Computed values

V4N in Pm-3m (in the unit cell of Mn4N) was studied in HSE06, where its computed band gap equals 0.00 eV.
wurtz-stannite Li2CdSiS4 (600 K) was studied in r2SCAN, where its single-grain lattice thermal conductivity κl (a axis, 100 nm grain) equals 1.8 W m-1 K-1, its grain-interior phonon thermal conductivity parallel to b at 100 nm grain size equals 1.0 W m-1 K-1 and its intragranular κ_lat along the c axis (grain size 100 nm) equals 1.5 W m-1 K-1.
Tl3Er2YS6 in C2/m was studied in r2SCAN+rVV10, where its VB1–VB2 splitting equals 1.03 eV.
TaNbO4 in C2/m was studied in r2SCAN, where its distance to the convex hull equals 58 meV/atom, its cohesive energy Ec equals 7.11 eV atom⁻¹, its theoretical density equals 6.90 g/cm³ and its formation energy with SOC equals -2.820 eV atom⁻¹.